Compound  Space group  Case  Method  Electron mobility μe along the most favorable axis, from full electron–phonon matrix elements [cm²/Vs]  in-plane (basal) mobility of electrons in a uniaxial crystal [cm²/Vs]  Mobility of electrons along the unique axis c of a uniaxial crystal [cm²/Vs]  Weighted electron mobility μ(m*_DOS/me)^(3/2) [cm²/Vs]  Electron momentum relaxation time [fs]  Thermopower magnitude at an electron density of 10¹⁸ cm⁻³ from the same model [μV K⁻¹]
BaMg2Sb2  P-3m1  carriers: electrons  PBEsol, with HSE06's band energies  120  120  34  120  18  490